{"compound": "GaZnPS", "space_group": "R3m", "method": "DFT-HSE06", "remark": "or more", "HSE06 conduction-band effective mass in the heavy-mass direction [m₀]": 50}